First-principles data

crystal & space group & method & result \\
\hline
Ca2PN3 & Cmc21 & r²SCAN & cell volume (Z = 4) 331.0 Å³; volume per atom 13.79 Å³ \\
BaPb3Br4F4 & P4mm & r2SCAN+rVV10 & unit cell volume (Z = 1) 271.1 Å³ \\